Crystal  Symmetry  Functional  Result
ScMg2Ir  Cmcm  r²SCAN  states at the Fermi level 0.47 per eV per atom
I4/mcm Zr2Ni(101) on Pm-3m YPd3(100)  -  r2SCAN+rVV10  work of separation 4.25 J/m²; shortest distance across 2.44 Å; contact potential -1.22 eV
NiSc2NpO8  C2/m  r2SCAN+U  energy above hull 144 meV/atom; density 5.89 g/cm³
SrEuI4  P2/m  r2SCAN+rVV10  energy above hull 14 meV/atom; cohesive energy 3.58 eV/atom; density 4.64 g/cm³; formation energy with spin-orbit coupling -1.865 eV/atom